Within MS-B86bl, Mo2Al3 (P4/m, tetragonal) is found to have a cell volume V of 152.2 Å³ and a number of formula units Z of 2.